[r2SCAN meta-GGA] CaGaAs (space group Cmcm): total solar absorptance of an opaque surface = 63 %, visible light transmission (VLT) through a 10 nm film = 38 %, spectral width of the hyperbolic regime = 0.00 eV, mean imaginary part of the interband dielectric function from 800 to 2500 nm = 2.3